Calculated properties

Sc4Cu3AgO8 (space group R-3m) by r2SCAN meta-GGA => unit cell volume (hexagonal axes) 628.6 Å³, number of formula units Z 3